Pt<sub>3</sub>Au<sub>2</sub>Cu [P-3m1], -0.5% uniaxial strain along [1-100] / SevenNet-l3i5 (machine-learned potential) / cell volume per atom 16 Å^3/atom
Cs<sub>2</sub>Cd<sub>2</sub>SnTe<sub>4</sub> [C2/m] / hybrid DFT (HSE06) / computed minimum direct energy gap 1.82 eV / computed E<sub>gap</sub> with SO coupling 1.44 eV / computed minimum direct band gap with spin-orbit coupling 1.78 eV
VSnS<sub>2</sub>Se<sub>2</sub> [P-3m1] / r²SCAN+D3(BJ) / compression modulus 36 GPa
YF<sub>3</sub> (yttrium(III) fluoride) [P-3c1], barium at the yttrium position / r²SCAN, against HSE06's band edges / acceptor level above the VBM 2.09 eV / trap depth of the deepest defect level, relative to the nearest band edge 2.09 eV
CsBiZnTe<sub>3</sub> [Cmcm], at 300 K / r²SCAN+rVV10 / heat-carrier mean free path (median) 11 nm / median group velocity v<sub>g</sub> of the heat carriers 1.2 km/s / median lifetime of heat-carrying phonons 9.1 ps
Fe<sub>2</sub>Se<sub>3</sub> (diiron triselenide) [C2/m] / DFT (r2SCAN) / electronic DOS at the Fermi energy 0.21 per eV per atom
Bi<sub>12</sub>SnO<sub>20</sub> [I23], -3.6% uniaxial strain along [111] / hybrid DFT (HSE06) / computed E<sub>g</sub>^dir 4.017 eV / total energy per atom referenced to zero strain 4.570 meV atom⁻¹ / uniaxial stress (tension positive) -2.477 GPa
Sc2IrGa [P4/mmm] / DFT (r2SCAN) / avg. Bader vol. (Sc) 10.6 Å^3 / avg. Bader vol. (Ir) 26.0 Å^3 / avg. Bader vol. (Ga) 23.3 Å^3
Zn3MoN4 [Pmn21] / r²SCANh / total magnetic moment per atom 0.0 μB/atom
(001)-oriented Sc<sub>8</sub>RhPd<sub>2</sub> surface [C2/m], top layer Sc, then Sc and Rh / DFT (r2SCAN) / work function Φ 2.8 eV
TiTaMoIr [F-43m] / DFT (r2SCAN) / modulus of rigidity 123 GPa / elastic modulus 317 GPa / Poisson ratio (ν) 0.29 / crystal density 13.7 g/cm3 / modulus of hydrostatic compression 250 GPa / universal elastic anisotropy index 0.31
HfGeS2 [R-3m] / DFT (PBEsol) / compression modulus 61 GPa
LiBa<sub>2</sub>Cu<sub>3</sub>Sb<sub>4</sub> [P-4m2] / DFT (r2SCAN) / DOS at the Fermi level (SOC included) 0.36 per eV per atom
BaSm2Se3 [P-3m1] / PET-OMat-S (machine-learned potential) / formation energy -1.9 eV per atom
AgCuSn2 [P4/mmm] / SCAN+rVV10 / formation energy 0.2 eV per atom
Ccce AuSn4(010) on P63mc CdS(10-10) / r²SCAN+rVV10 (remark: this method failed a lab check: work of separation) / interface separation energy 0.614 J m-2
HgTi<sub>2</sub>I<sub>6</sub> [C2/m] / r²SCAN + SOC / orbital moment μ<sub>L</sub> of Ti for spins parallel to [−0.13 0 1] -0.031 μB / m<sub>orb</sub>(Ti) for M ∥ b -0.050 μB
La<sub>6</sub>SiN<sub>4</sub> [Cmcm] / DFT (r2SCAN) / number of 5d electrons per lanthanum atom in filled states 1.7 / La 5d-band center vs. E<sub>F</sub> (occupied states) -2.26 eV / number of 4f electrons per lanthanum atom in filled states 0.2 / La 4f-band center vs. E<sub>F</sub> (occupied states) -2.20 eV / number of 3p electrons per silicon atom in filled states 2.9 / Si 3p-band center vs. E<sub>F</sub> (occupied states) -1.53 eV
Sc<sub>2</sub>GeAt<sub>2</sub> [R-3m] / TM / computed electronic band gap 0.0 eV
calcite-type GaBO3 [R-3c] / DFT (r2SCAN) / phonon thermal conductivity κ<sub>ph</sub> in the direction where it is highest, from the Boltzmann equation with r2SCAN at 300 K 17.48 W/mK
YCuAlGa [Cmc21] / PET-OMat-S (machine-learned potential) / wavenumber of the lowest-lying optical phonon at the Brillouin zone centre (negative if imaginary) 92.41 cm^-1
InNpBr<sub>4</sub> [C2/c] / r²SCAN+U / number of 4p electrons per bromine atom in filled states 5.3 / mean energy of the filled bromine 4p states measured from the valence band edge -2.46 eV
CePuVN₄ [P-1, no. 2] / DFT (r2SCAN) / μ<sub>0M</sub> 0.64 T / spin polarization of the density of states at the Fermi level 84 %
CuMn3O8 [R-3m] / r²SCAN+U+rVV10 / avg. Bader vol. (Cu) 7.3 Å^3 / avg. Bader vol. (Mn) 6.7 Å^3 / avg. Bader vol. (O) 12.1 Å^3
La<sub>3</sub>SbO<sub>3</sub> [C2/m], fluorine at the oxygen position, site 4i at 0.31 0 0.59 / r²SCAN with HSE06 band edges / (0/+) defect level above the top of the valence band 0.59 eV / (0/+) defect level below the bottom of the conduction band 0.70 eV / (−/0) defect level above the top of the valence band 0.85 eV / (−/0) defect level below the bottom of the conduction band 0.45 eV
NbCoRhZn [F-43m] / DFT (r2SCAN) / modulus of rigidity 72.1 GPa / elastic modulus 193 GPa / Poisson ratio (ν) 0.34 / crystal density 9.53 g/cm3 / modulus of hydrostatic compression 200 GPa / universal elastic anisotropy index 1.3
Sr6RhRu2O12 [C2/m] / DFT (r2SCAN) / highest spin moment in any atom-centred sphere 1.16 μB
cubic NaCl(110) deposited on tetragonal PbTiO<sub>3</sub>(100) / r²SCAN+rVV10 with HSE06 band edges / ΔE<sub>v</sub> (NaCl relative to PbTiO<sub>3</sub>) -0.64 eV / ΔE<sub>c</sub> (NaCl relative to PbTiO<sub>3</sub>) 3.19 eV
fergusonite holmium orthoniobate, n-type carriers / hybrid DFT (HSE06) / thermopower S with 1e+18 carriers/cm³ at 900 K -805 μV K⁻¹ / thermopower S with 1e+19 carriers/cm³ at 900 K -607 μV K⁻¹ / thermopower S with 1e+20 carriers/cm³ at 900 K -409 μV K⁻¹ / thermopower S with 1e+21 carriers/cm³ at 900 K -215 μV K⁻¹
Ba₂RhHfO₆ [Fm-3m, no. 225] / DFT (r2SCAN) / DOS at the Fermi level (SOC included) 0.41 per eV per atom
Zr<sub>2</sub>NbSe<sub>4</sub> [C2/m] / DFT (r2SCAN) / formation energy -1.3 eV per atom
Ca2GeO4 [Ama2] / DFT (r2SCAN) / formation energy -2.7 eV per atom